Within DFT (PBEsol), CsMgIrCl6 (P312) is found to have a polycrystalline shear modulus in the Voigt-Reuss-Hill approximation of 8.55 GPa, a VRH-averaged elastic modulus E of 22.43 GPa, an elastic stiffness coefficient c11 of 37.93 GPa, an elastic stiffness coefficient c12 of 14.93 GPa and an elastic stiffness coefficient c13 of 12.29 GPa.

Within MACE-MPA-0 (machine-learned potential), NbFe4Pd (F-43m) is found to have a polycrystalline shear modulus in the Voigt-Reuss-Hill approximation of 88.04 GPa, a VRH-averaged elastic modulus E of 228.5 GPa, an elastic stiffness coefficient c11 of 282.9 GPa, an elastic stiffness coefficient c12 of 141.1 GPa, an elastic stiffness coefficient c44 of 101.7 GPa and a ν (Hill average) of 0.298.

NbIrCo (P6_3/mmc) was studied in PET-OMat-S (machine-learned potential), where its polycrystalline shear modulus in the Voigt-Reuss-Hill approximation equals 112.0 GPa, its VRH-averaged elastic modulus E equals 291.8 GPa, its elastic stiffness coefficient c11 equals 424.5 GPa, its elastic stiffness coefficient c12 equals 207.0 GPa, its elastic stiffness coefficient c13 equals 129.2 GPa and its elastic stiffness coefficient c33 equals 448.9 GPa.

Within DFT-LDA, HgCd2S2Se (Imm2) is found to have a polycrystalline shear modulus in the Voigt-Reuss-Hill approximation of 16.98 GPa, a VRH-averaged elastic modulus E of 46.84 GPa, a ν (Hill average) of 0.380, a longitudinal sound speed in the polycrystalline material of 3.735 km s⁻¹ and an aggregate shear-wave velocity VS of 1.645 km s⁻¹.

Within PET-OMat-S (machine-learned potential), Mo2NiRh (Cmmm) is found to have a polycrystalline shear modulus in the Voigt-Reuss-Hill approximation of 112.3 GPa, a VRH-averaged elastic modulus E of 292.0 GPa, a ν (Hill average) of 0.300, a longitudinal sound speed in the polycrystalline material of 6.123 km s⁻¹, an aggregate shear-wave velocity VS of 3.275 km s⁻¹ and an elastic Debye temperature θD of 451.7 K.

Within PET-MAD-S 1.6 (machine-learned potential), Nb2MoSiGe5 (C2) is found to have a polycrystalline shear modulus in the Voigt-Reuss-Hill approximation of 119.5 GPa, a VRH-averaged elastic modulus E of 282.7 GPa, a ν (Hill average) of 0.183, a longitudinal sound speed in the polycrystalline material of 6.193 km s⁻¹, an aggregate shear-wave velocity VS of 3.858 km s⁻¹ and an elastic Debye temperature θD of 508.0 K.

Within MACE-MPA-0 (machine-learned potential), Zn2SSe (I-42d) is found to have a polycrystalline shear modulus in the Voigt-Reuss-Hill approximation of 28.77 GPa, a VRH-averaged elastic modulus E of 74.89 GPa, an elastic stiffness coefficient c11 of 85.00 GPa, an elastic stiffness coefficient c12 of 51.58 GPa, an elastic stiffness coefficient c13 of 51.87 GPa and an elastic stiffness coefficient c33 of 85.99 GPa.

YZn2 (P-62m) was studied in SevenNet-0 (machine-learned potential), where its polycrystalline shear modulus in the Voigt-Reuss-Hill approximation equals 14.99 GPa, its VRH-averaged elastic modulus E equals 41.79 GPa, its elastic stiffness coefficient c11 equals 81.63 GPa, its elastic stiffness coefficient c12 equals 54.44 GPa, its elastic stiffness coefficient c13 equals 60.74 GPa and its elastic stiffness coefficient c33 equals 74.92 GPa.

Within SevenNet-l3i5 (machine-learned potential), Ti5Fe (C2/m) is found to have a polycrystalline shear modulus in the Voigt-Reuss-Hill approximation of 20.94 GPa, a VRH-averaged elastic modulus E of 59.30 GPa, a ν (Hill average) of 0.416, a longitudinal sound speed in the polycrystalline material of 5.311 km s⁻¹, an aggregate shear-wave velocity VS of 2.011 km s⁻¹ and an elastic Debye temperature θD of 270.8 K.

ZrPdAl2 (Cmcm) was studied in PET-OMat-S (machine-learned potential), where its polycrystalline shear modulus in the Voigt-Reuss-Hill approximation equals 59.28 GPa, its VRH-averaged elastic modulus E equals 153.4 GPa, its ν (Hill average) equals 0.294, its longitudinal sound speed in the polycrystalline material equals 5.804 km s⁻¹, its aggregate shear-wave velocity VS equals 3.134 km s⁻¹ and its elastic Debye temperature θD equals 402.6 K.

Within DFT (PBEsol), BeHg3S2Te2 (R3m) is found to have a polycrystalline shear modulus in the Voigt-Reuss-Hill approximation of 16.18 GPa, a VRH-averaged elastic modulus E of 44.04 GPa, an elastic stiffness coefficient c11 of 74.96 GPa, an elastic stiffness coefficient c12 of 37.06 GPa, an elastic stiffness coefficient c13 of 38.03 GPa and an elastic stiffness coefficient c33 of 101.9 GPa.

ordered In0.2Ga0.6Al0.2N (R3m) was studied in SevenNet-l3i5 (machine-learned potential), where its polycrystalline shear modulus in the Voigt-Reuss-Hill approximation equals 79.29 GPa, its VRH-averaged elastic modulus E equals 204.3 GPa, its elastic stiffness coefficient c11 equals 293.6 GPa, its elastic stiffness coefficient c12 equals 106.0 GPa, its elastic stiffness coefficient c13 equals 78.60 GPa and its elastic stiffness coefficient c33 equals 332.4 GPa.

Within DFT (PBEsol), Ba2GaBiO6 (Fm-3m) is found to have a polycrystalline shear modulus in the Voigt-Reuss-Hill approximation of 78.10 GPa, a VRH-averaged elastic modulus E of 195.3 GPa, an elastic stiffness coefficient c11 of 216.9 GPa, an elastic stiffness coefficient c12 of 86.95 GPa, an elastic stiffness coefficient c44 of 88.33 GPa and a ν (Hill average) of 0.250.

Ta6Te (C2/c) was studied in SevenNet-l3i5 (machine-learned potential), where its polycrystalline shear modulus in the Voigt-Reuss-Hill approximation equals 33.97 GPa, its VRH-averaged elastic modulus E equals 94.80 GPa, its ν (Hill average) equals 0.395, its longitudinal sound speed in the polycrystalline material equals 3.697 km s⁻¹, its aggregate shear-wave velocity VS equals 1.539 km s⁻¹ and its elastic Debye temperature θD equals 190.8 K.

Within DFT (PBEsol), InAl2BAs4 (P3m1) is found to have a polycrystalline shear modulus in the Voigt-Reuss-Hill approximation of 35.08 GPa, a VRH-averaged elastic modulus E of 90.63 GPa, an elastic stiffness coefficient c11 of 114.2 GPa, an elastic stiffness coefficient c12 of 51.50 GPa, an elastic stiffness coefficient c13 of 38.15 GPa and an elastic stiffness coefficient c33 of 175.3 GPa.

Within MACE-MPA-0 (machine-learned potential), CsMnFeCl6 (P-31m) is found to have a polycrystalline shear modulus in the Voigt-Reuss-Hill approximation of 6.63 GPa, a VRH-averaged elastic modulus E of 17.68 GPa, a highest Γ-point phonon frequency of the simulation cell of 281.8 1/cm, a total-energy difference E − E(ordered P312) of 5.803 meV per atom, a ν (Hill average) of 0.333 and a longitudinal sound speed in the polycrystalline material of 3.199 km s⁻¹.

Within DFT (PBEsol), W3OsS4 (P-1) is found to have a polycrystalline shear modulus in the Voigt-Reuss-Hill approximation of 87.25 GPa, a VRH-averaged elastic modulus E of 225.6 GPa, a ν (Hill average) of 0.293, a longitudinal sound speed in the polycrystalline material of 5.081 km s⁻¹, an aggregate shear-wave velocity VS of 2.749 km s⁻¹ and an elastic Debye temperature θD of 365.2 K.

PtSeO4 (I-4) was studied in DFT (PBEsol), where its polycrystalline shear modulus in the Voigt-Reuss-Hill approximation equals 33.49 GPa, its VRH-averaged elastic modulus E equals 82.97 GPa, its elastic stiffness coefficient c11 equals 195.6 GPa, its elastic stiffness coefficient c12 equals -22.06 GPa, its elastic stiffness coefficient c13 equals 33.13 GPa and its elastic stiffness coefficient c33 equals 51.55 GPa.

BiGaSO6 (P312) was studied in PET-OMAD-S+D3(BJ) (machine-learned potential), where its polycrystalline shear modulus in the Voigt-Reuss-Hill approximation equals 72.83 GPa, its VRH-averaged elastic modulus E equals 190.7 GPa, its elastic stiffness coefficient c11 equals 307.8 GPa, its elastic stiffness coefficient c12 equals 150.5 GPa, its elastic stiffness coefficient c13 equals 103.6 GPa and its elastic stiffness coefficient c33 equals 210.8 GPa.

Within PET-OMAD-S (machine-learned potential), CaZn2Ga (R-3m) is found to have a polycrystalline shear modulus in the Voigt-Reuss-Hill approximation of 30.76 GPa, a VRH-averaged elastic modulus E of 76.38 GPa, an elastic stiffness coefficient c11 of 114.8 GPa, an elastic stiffness coefficient c12 of 38.10 GPa, an elastic stiffness coefficient c13 of 15.13 GPa and an elastic stiffness coefficient c33 of 86.81 GPa.

ordered Cd0.75Hg0.25S0.25Se0.5Te0.25 (Cm) was studied in DFT (PBEsol), where its polycrystalline shear modulus in the Voigt-Reuss-Hill approximation equals 15.27 GPa, its VRH-averaged elastic modulus E equals 41.64 GPa, its highest Γ-point phonon frequency of the simulation cell equals 264.4 1/cm, its mixing enthalpy with respect to I-42m Cd4SSe2Te and I-42m Hg4SSe2Te equals 2.739 meV per atom, its ν (Hill average) equals 0.363 and its longitudinal sound speed in the polycrystalline material equals 3.394 km s⁻¹.

Within r2SCAN+rVV10, HfMoSe4 (P-3m1) is found to have a polycrystalline shear modulus in the Voigt-Reuss-Hill approximation of 29.15 GPa, a VRH-averaged elastic modulus E of 69.99 GPa, an elastic stiffness coefficient c11 of 127.4 GPa, an elastic stiffness coefficient c12 of 20.94 GPa, an elastic stiffness coefficient c13 of 13.77 GPa and an elastic stiffness coefficient c33 of 43.99 GPa.

ordered CdSe0.8Te0.2 (R3m) was studied in SevenNet-0 (machine-learned potential), where its polycrystalline shear modulus in the Voigt-Reuss-Hill approximation equals 11.74 GPa, its VRH-averaged elastic modulus E equals 32.18 GPa, its elastic stiffness coefficient c11 equals 59.33 GPa, its elastic stiffness coefficient c12 equals 33.29 GPa, its elastic stiffness coefficient c13 equals 31.08 GPa and its elastic stiffness coefficient c33 equals 64.73 GPa.

ordered Cd0.5Mg0.5S0.25Se0.75 (P3m1) was studied in PET-OMAD-S (machine-learned potential), where its polycrystalline shear modulus in the Voigt-Reuss-Hill approximation equals 13.61 GPa, its VRH-averaged elastic modulus E equals 37.47 GPa, its elastic stiffness coefficient c11 equals 70.40 GPa, its elastic stiffness coefficient c12 equals 45.14 GPa, its elastic stiffness coefficient c13 equals 37.06 GPa and its elastic stiffness coefficient c33 equals 76.65 GPa.